At the r2SCAN+rVV10 and r2SCAN level, Sm₃Au₃Sb₄ (I4̄3d) shows a mean longitudinal optical phonon energy of 13 meV.
At the r2SCAN+rVV10 and r2SCAN level, ordered Sb₂Se₂.₂₅S₀.₇₅ (P1̄) shows a mean longitudinal optical phonon energy of 19 meV.
At the r²SCAN level, Sr₆GaN₅ (P6₃/mcm) shows a mean longitudinal optical phonon energy of 48 meV.
According to r²SCAN, AgZn₂InS₄ (I4̄2m) has a mean longitudinal optical phonon energy of 38 meV.
At the r²SCAN level, BaCaPdO3 (C2/m) shows a mean longitudinal optical phonon energy of 46 meV.
According to r2SCAN+rVV10 and r2SCAN, Mg₃BiSb (P3m1) has a mean longitudinal optical phonon energy of 25 meV.
According to r2SCAN+rVV10 and r2SCAN, HfGeTe₄ (Cmc2₁) has a mean longitudinal optical phonon energy of 16 meV.
At the r²SCAN level, Zr2N2S (P-3m1) shows a mean longitudinal optical phonon energy of 65 meV.
At the r2SCAN+rVV10 and r2SCAN level, FeOCl-type titanium nitride bromide shows a mean longitudinal optical phonon energy of 64 meV.
According to r2SCAN+rVV10 and r2SCAN, AlPS4 (P-42c) has a mean longitudinal optical phonon energy of 52 meV.
At the r²SCAN level, Mg₂Si₅N₈ (Cc) shows a mean longitudinal optical phonon energy of 79 meV.
At the r²SCAN level, Nd₄N₂Se₃ (C2/c) shows a mean longitudinal optical phonon energy of 34 meV.